Crystal & Space group & Theory & Remark & Result \\
\hline
LuAg$_{2}$ & #139 & vdW-DF-cx & - & volume of the unit cell (Z = 2) 117.5 Å³ \\
Sr$_{3}$Fe$_{2}$Ni$_{4}$P$_{6}$ & #71 & GGA-PBE & - & unit cell volume (Z = 2) 507.9 Å³ \\
Ga$_{4}$P$_{2}$AsSb & #82 & r²SCAN & - & conventional cell volume 364.3 Å³; number of formula units Z 2; volume per atom 22.77 Å³ \\
Hf2NbC2N & I4mm & PET-MAD-S 1.6 (machine-learned potential) & - & unit cell volume (12 atoms) 141.4 Å³ \\
Zn$_{2}$SnGeP$_{4}$ & #1 & r²SCAN & - & conventional cell volume 508.9 Å³; number of formula units Z 3 \\
Ta$_{2}$Co$_{6}$B & #225 & GGA-PBEsol & - & conventional cell volume (Z = 4) 393.7 Å³ \\
Fe2AlGaGe2 & P4mm & HSE & - & unit-cell volume 84.02 Å³; number of formula units Z 1 \\
KMnS$_{2}$ & #122 & GGA-PBE & - & volume of the conventional unit cell (16 atoms) 388.8 Å³ \\
Ru & Fm-3m & GFN1-xTB (tight binding) & - & unit-cell volume (4 atoms) 56.17 Å³ \\
CuGaCr4Te8 & F-43m & r²SCAN & - & volume of the conventional unit cell (56 atoms) 1466 Å³ \\
NiVTe & P-3m1 & r2SCAN+rVV10 & - & volume of the conventional unit cell (Z = 2) 111.3 Å³ \\
AgPO3 & P212121 & r2SCAN+rVV10 & - & unit cell volume 256.2 Å³; number of formula units Z 4; volume per atom 12.81 Å³ \\
W8Hg & I4/mmm & LDA & - & volume of the unit cell (18 atoms) 285.4 Å³ \\
GaI$_{3}$ & #194 & HSE06+D3 & - & conventional cell volume 432.9 Å³; number of formula units Z 2 \\
PtZrF$_{6}$ & #148 & r²SCAN & doubtful: the cell's symmetry or starting geometry may have kept it from a lower structure & cell volume V (hexagonal axes, 24 atoms) 444.9 Å³ \\
Ag$_{2}$CaCl$_{4}$ & #12 & r2SCAN+D3(BJ) & - & unit cell volume 351.9 Å³; number of atoms in the cell 14 \\